r2SCAN predicts that orthorhombic Sc3IrC4 [Immm, No. 71] has a resistivity times mean free path along worst axis of 75.4 ×10⁻¹⁶ Ω m².
HSE06+SOC predicts that n-type conduction in triclinic C18H15AgN4O4 [P-1, No. 2] (remark: The electrons are so heavy that they may hop rather than move in bands, which the calculation assumes) has a Seebeck coefficient at 600 K (doping 1e+18 per cm³) of -760 μV/K, a Seebeck coefficient at 600 K (doping 1e+19 per cm³) of -562 μV/K, a Seebeck coefficient at 600 K (doping 1e+20 per cm³) of -363 μV/K and a Seebeck coefficient at 600 K (doping 1e+21 per cm³) of -155 μV/K.
r2SCAN predicts that AgGa5Al6 [C2/m] has a colour CIELAB (L*) of 96, a colour CIELAB (a*) of 0.00, a colour CIELAB (b*) of 0.00 and a colour CIELAB (C*) of 0.00.
r2SCAN predicts that TlMnAuS2 [Cmme] has a net magnetic moment of 0.00 μB per atom.